LaNa2PuS4 [P2/m, no. 10] / r2SCAN shifted to the HSE06 gap / calculated absorption onset relative to the band gap: 0.33 eV / energy at which direct absorption first reaches 10 per micrometre: 3.50 eV / linear absorption coefficient (direct transitions, 589 nm): 0.00 per μm / theoretical maximum power conversion efficiency of a 0.5 μm thick solar cell from direct absorption: 10.1 %